{"formula": "tetragonal nickel beryllium silicide (Ni6Be3Si)", "sg": "No. 123", "case": "temperature: 700", "xc": "PET-MAD, anharmonic (SCPH) (on a structure that the potential relaxed and DFT didn't)", "lowest static phonon frequency in the supercell at 700 K (SCPH, machine-learned potential) [cm^-1]": 47, "lowest cell-doubling ω_static (SCPH, 700 K, MLIP) [cm^-1]": 47, "static-limit frequency of the softest q = 0 optical phonon at 700 K from SCPH with a machine-learned force field [cm^-1]": 91, "σ^A(700 K) from SCPH using an ML potential": 0.28, "SCPH atomic volume at 700 K using a machine learning interatomic potential [Å^3/atom]": 9.62, "F_vib(700 K, SCPH, MLIP) [meV/atom]": -103.7}